## Eu (space group Im-3m)
BEEF-vdW results
volume of the unit cell: 90.10 Å³
number of atoms in the cell: 2

## Sc3CoAl3Ge2 (space group P-62m)
MACE-MPA-0 (machine-learned potential) results
volume of the conventional unit cell (9 atoms): 151.4 Å³